Si2N2O [Cmc21], N on O's site next to O on N's site / r2SCAN / lowest energy found relative to the nearest-neighbour configuration for defects 3.89 Å apart in charge state 0: 0.42 eV
zincblende gallium(III) phosphide, complex of substitutional zinc on the gallium site and substitutional zinc on the gallium site / r2SCAN / lowest energy found relative to the nearest-neighbour configuration for defects 5.45 Å apart in charge state -2: -0.12 eV